We ran r2SCAN on LaAg5In2 intermetallic (space group P4/mmm, tetragonal) and found that its conventional cell volume is 171.8 Å³ and its number of atoms in the cell is 8.
We ran r2SCAN on BiAlWO6 (bismuth aluminum tungsten oxide) (space group P2_1/c, monoclinic) and found that its unit cell volume (Z = 4) is 433.4 Å³ and its volume per atom is 12.04 Å³.
We ran r2SCAN on In2Ti5N3 (indium titanium nitride) (space group R-3m, rhombohedral) and found that its volume of the conventional unit cell (hexagonal axes, 30 atoms) is 399.6 Å³.
We ran PBEsol on La3GaAl4O12 (lanthanum gallium aluminum oxide) (space group Cm, monoclinic) and found that its cell volume (40 atoms) is 522.9 Å³.
When Cu2Se (copper selenide) (space group C2/m, monoclinic) is calculated with rVV10, the volume of the conventional unit cell is 205.0 Å³ and the number of atoms in the cell is 12.
We ran rVV10 on hexagonal NbB2 and found that its unit cell volume (Z = 1) is 28.10 Å³.
When YFe2Ga2C (space group P4/mmm) is calculated with rMS-RPBEl, the unit cell volume (Z = 1) is 81.39 Å³ and the volume per atom is 13.57 Å³.
When CaSn3I8 (calcium tin iodide) (space group R-3m, rhombohedral) is calculated with r2SCAN+rVV10, the cell volume V (hexagonal axes, Z = 3) is 1461 Å³ and the volume per atom is 40.59 Å³.
When Au2S (gold sulfide) (space group Pn-3m, cubic) is calculated with HSE06, the unit cell volume (6 atoms) is 149.2 Å³.
We ran PBEsol on NiMgZn5 intermetallic (space group P4/mmm, tetragonal) and found that its cell volume (7 atoms) is 104.8 Å³.
We ran PBEsol on K2PdAs2 (space group Cmcm) and found that its conventional cell volume (Z = 4) is 550.5 Å³.
We ran GFN1-xTB (tight binding) on In2GaAlN4 (indium gallium aluminum nitride) (space group P2_1, monoclinic) and found that its unit cell volume is 236.4 Å³ and its number of atoms in the cell is 16.
We ran vdW-DF2 on apatite Ca5(PO4)3F and found that its unit cell volume is 551.5 Å³, its number of atoms in the cell is 42 and its volume per atom is 13.13 Å³.
When K2Zn(CN)4 (space group Fd-3m, cubic) is calculated with BLYP, the unit cell volume (88 atoms) is 2113 Å³.
We ran optB88-vdW on TaNb2Au6 intermetallic (space group R-3m, rhombohedral) and found that its volume of the conventional unit cell (hexagonal axes, 27 atoms) is 475.2 Å³.
We ran r2SCAN on chalcopyrite-type NaPN2 and found that its unit-cell volume is 171.7 Å³ and its number of atoms in the cell is 16.